compound, symmetry, system, theory, remark, result
EuFe2Al8, "Pbam, orthorhombic", -, r²SCAN, -, "electrons per atom (filled shells, Eu 5d) 2.1; band centre from the Fermi level (filled shells, Eu 5d) -2.86 eV; electrons per atom (filled shells, Eu 4f) 6.8; band centre from the Fermi level (filled shells, Eu 4f) -0.55 eV; electrons per atom (filled shells, Fe 3d) 7.1; band centre from the Fermi level (filled shells, Fe 3d) -1.98 eV"
Ca4Ta2O9, "P2_1/c, monoclinic", H in an interstitial position, HSE, -, transition level above valence band (+1/-1) 4.37 eV; transition level below conduction band (+1/-1) 1.21 eV
Fe2PdBr8, "C2/m, monoclinic", -, r2SCAN+U+rVV10, -, electron effective mass 33.00 m_e
pyrite-type SiN2, -, -, r²SCAN, -, shear modulus 369 GPa; Young's modulus 820 GPa
HfCo2Pd, P4/mmm, -, r²SCAN, -, resistivity times mean free path along worst axis 16.1 ×10⁻¹⁶ Ω m²; spin polarisation of current -35 %
C18H16N4O, "C2/c, monoclinic", -, r2SCAN+rVV10, -, "electrons per atom (filled shells, C 2p) 2.8; band centre from the valence band top (filled shells, C 2p) -5.02 eV; electrons per atom (filled shells, H 1s) 0.7; band centre from the valence band top (filled shells, H 1s) -6.39 eV; electrons per atom (filled shells, O 2p) 5.1; band centre from the valence band top (filled shells, O 2p) -3.22 eV"
BaZrN2, "P4/nmm, tetragonal", -, r²SCAN, -, static dielectric constant 30.2
Sr3Ni2Zn2P4, P-3m1, -, r²SCAN, -, site moments (Ni) 0.13 μB
PbTiO3, C2/c, interstitial Pb, HSE, -, transition level above valence band (+4/+3) 0.53 eV; transition level below conduction band (+4/+3) 3.33 eV; transition level above valence band (+3/+2) 0.64 eV; transition level below conduction band (+3/+2) 3.22 eV; transition level above valence band (+2/+1) 2.39 eV; transition level below conduction band (+2/+1) 1.46 eV
CoIr6Zn, "C2/m, monoclinic", -, r²SCAN, -, elastic constant (C44) 182 GPa; elastic constant (C55) 146 GPa; elastic constant (C66) 199 GPa; elastic constant (C15) -32.2 GPa; elastic constant (C25) -3.2 GPa; elastic constant (C35) 40.6 GPa
Hg3UBr6, Pnnm, -, r2SCAN+rVV10, -, "electrons per atom (filled shells, Hg 5d) 10; band centre from the Fermi level (filled shells, Hg 5d) -6.32 eV; electrons per atom (filled shells, U 6d) 2.6; electrons per atom (filled shells, U 5f) 2.8; band centre from the Fermi level (filled shells, U 5f) -1.95 eV; electrons per atom (filled shells, Br 4p) 5.2"
Na2PtSe2, Cmc21, "Mg on Na's site, site 4a at 0 0.06 0, in the growth that favours it most", r2SCAN with HSE06 band edges, -, formation energy with Fermi level at valence band top (charge +1) -0.03 eV; formation energy with Fermi level at valence band top (charge -1) 3.12 eV
C4H9NO, "P2_1/c, monoclinic", -, r2SCAN+rVV10, -, bulk over shear modulus 1.85; longitudinal sound speed 4.21 km/s; transverse sound speed 2.36 km/s; mean sound speed 2.63 km/s; Debye temperature 392 K; minimum lattice thermal conductivity 1.3 W/(m K)
MnVP2O7, C2, -, r2SCAN+U, -, energy above hull 8 meV/atom; density 3.72 g/cm³
thallium zinc phosphate, "P2_1, monoclinic", -, HSE, -, calculated least direct gap 5.21 eV; calculated band gap with spin-orbit coupling 4.86 eV; calculated least direct gap with spin-orbit coupling 5.00 eV
Mg5InGa, "P4/mmm, tetragonal", -, GGA-PBEsol, "doubtful: the k-mesh, or the interpolation on it, may be too coarse", density of states within about 0.2 eV of the Fermi level 0.338 states/eV per atom